{"formula": "TiMnO₃-I (0001)", "xc": "the study of adsorption in HSE06 (starting from r2SCAN's structures)", "adsorption energy of H2O by HSE06 [eV]": -0.72, "adsorption energy of NH3 by HSE06 [eV]": -0.75, "adsorption energy of H2O less that of NH3 by HSE06 [eV]": 0.02}